Simulation summary

r²SCAN+rVV10 gives RbAtBr2 (R-3m) an enthalpy of formation of -1.01 eV per atom. r2SCAN predicts that SbScO3 (R3m) has an enthalpy of formation of -2.62 eV per atom. r2SCAN gives AgMgF3 (R-3c) an enthalpy of formation of -2.77 eV per atom. r²SCAN+U predicts that Ba4Mn3TiO12 (R-3m) has an enthalpy of formation of -2.77 eV per atom. r2SCAN gives YV2Ga4 (I4/mmm) an enthalpy of formation of -0.51 eV per atom. r2SCAN gives ZrTiSi2 (P2_1/m) an enthalpy of formation of -0.85 eV per atom. revTPSS gives Al5P4As (I-4m2) an enthalpy of formation of -0.56 eV per atom. r2SCAN predicts that KTaF6 (R-3m) has an enthalpy of formation of -3.44 eV per atom. PBEsol predicts that Ni4MgIn5Sn2 (P-42m) has an enthalpy of formation of -0.18 eV per atom. r²SCAN+rVV10 predicts that PtO2 (R-3m) has an enthalpy of formation of -0.60 eV per atom. Experiment gives PtO2 (phase not stated) a formation enthalpy of -0.4605 eV/atom. r²SCAN+U+rVV10 predicts that CsMnRhCl6 (P312) has an enthalpy of formation of -1.43 eV per atom. r2SCAN predicts that MgPd2Al2 (P4/mbm) has an enthalpy of formation of -0.74 eV per atom. rSCAN predicts that Pt2CuSi (P4/mmm) (remark: doubtful: it includes the strain energy of another functional's geometry) has an enthalpy of formation of -0.33 eV per atom. r2SCAN predicts that Mg3Ir (P6_3/mmc) has an enthalpy of formation of -0.33 eV per atom. SevenNet-l3i5 (machine-learned potential) gives Ni5GeSi (P4/mmm) an enthalpy of formation of -0.36 eV per atom. r²SCAN+D4 gives (BF3)(SeOF2)(CF4)2 (P1) an enthalpy of formation of -2.09 eV per atom. r2SCAN predicts that K2AuH3 (C2/c) has an enthalpy of formation of -0.27 eV per atom. r²SCAN+rVV10 predicts that Ag3SbTe3 (Pnma) has an enthalpy of formation of -0.06 eV per atom. r2SCAN gives CmSiS3 (P2_1/c) an enthalpy of formation of -1.48 eV per atom. r2SCAN gives BaEuAg2Se2F2 (P4mm) an enthalpy of formation of -2.23 eV per atom. r2SCAN gives U4Pt11Ga20 (C2/m) an enthalpy of formation of -0.71 eV per atom. r2SCAN gives NbPt8Ga2 (C2/m) an enthalpy of formation of -0.53 eV per atom. rev-vdW-DF2 predicts that Sb2Se (P-3m1) has an enthalpy of formation of -0.14 eV per atom. LDA predicts that ZrSHBr (R3m) (remark: doubtful: it includes the strain energy of another functional's geometry) has an enthalpy of formation of -1.48 eV per atom.